- Lu2Sc4SiS5 (Cmcm): r2SCAN net magnetic moment 0.00 μB per formula unit
- Mn4Pt2CuAg (#21): optB86b-vdW (remark: not the ground state) net moment 15.99 μB/formula unit
- KSnAs3O6 (#146): r2SCAN magnetic moment 0.00 μB/formula unit
- Sm2O2(SO4) (C2/c): r2SCAN (remark: 4f moments left out) total magnetic moment per formula unit 0.00 μB
- LiEu2RhN2 (#47): r2SCAN magnetic moment 13.53 μB per formula unit
- MoPO4F (C2/c): HSE06 (remark: another spin order may be lower) net magnetic moment 2.00 μB/formula unit
- L10 PtZn: PBEsol net moment per formula unit 0.00 μB
- KSnGeH (#160): r2SCAN magnetic moment 0.00 μB/formula unit
- L11 PdAg (#166): r2SCAN net moment 0.00 μB/formula unit
- GeMoO4 (#109): r2SCAN net moment 2.00 μB/formula unit
- K2HfS2F2 (#15): r2SCAN+rVV10 magnetic moment 0.00 μB/formula unit
- NbCo4Ti5 (#123): r2SCAN M_tot per f.u. 3.45 μB
- KLi7Fe2O6 (#12): r2SCAN magnetic moment per formula unit 0.00 μB
- τ-manganese aluminum (#123): WC (remark: other calculations of this phase find no net moment) magnetic moment 2.38 μB/formula unit
- TaO2Br (tantalum dioxybromide) (#63): r2SCAN net moment per formula unit 0.00 μB
- Rb3Fe4Cl12 (R-3): r2SCAN+U magnetic moment 0.00 μB per formula unit